First-principles data

Task: estimate the HSE06 result for tetragonal BaAg3Ga [I4mm, no. 107].
Answer: conventional cell volume (10 atoms) 248.0 Å³

Q: What does PBE give for hexagonal ZrNbN2 [P-6m2, no. 187]?
A: The cell volume V is 45.46 Å³ and the number of atoms in the cell is 4.